Calculated properties

| formula | space group | theory | result |
|---|---|---|---|
| Sr2Ca2Pd3 | No. 12 | r2SCAN | volume of the unit cell 378.1 Å³; number of atoms in the cell 14 |
| Cs4PtAu3 | No. 187 | r2SCAN+rVV10 | volume of the unit cell (Z = 1) 305.8 Å³; volume per atom 38.22 Å³ |
| Ba2LaNbO6 | C2/m | PBE | volume of the unit cell 330.3 Å³; number of atoms in the cell 20 |
| Na3ScF6 | No. 225 | r2SCAN | volume of the unit cell 568.7 Å³; number of atoms in the cell 40 |
| TiSe | No. 62 | r2SCAN | volume of the unit cell (8 atoms) 140.2 Å³ |
| Mg2PtAg2Pd | No. 6 | PBEsol | volume of the unit cell 96.32 Å³; number of formula units Z 1 |
| GaAl4As5 | No. 119 | PET-OMAD-S (machine-learned potential) | volume of the unit cell 457.4 Å³; number of atoms in the cell 20; volume per atom 22.87 Å³ |
| Ba2OsC2 | No. 69 | r2SCAN | volume of the unit cell 915.2 Å³; number of formula units Z 8 |